At the PBEsol on HSE06 bands + spin-orbit coupling level, InGaN₂ (P4̄m2) (under 5 GPa pressure) shows an isotropic average of the electron mobility at T = 300 K of 2845 cm² V⁻¹ s⁻¹, an in-plane (basal) electron mobility at 300 K of 2944 cm² V⁻¹ s⁻¹, an electron mobility μe in the c direction at 300 K of 2648 cm² V⁻¹ s⁻¹, a hole mobility at 300 K averaged over x, y and z of 132.7 cm² V⁻¹ s⁻¹, a 300 K ab-plane hole mobility μh of 140.9 cm² V⁻¹ s⁻¹ and a hole mobility along the c axis at 300 K of 116.3 cm² V⁻¹ s⁻¹.